monoclinic Hg$_2$O$_{12}$S$_3$Zn$_2$ (C2/c) was studied in r2SCAN+rVV10, where its volume equals 14.1 Å³/atom.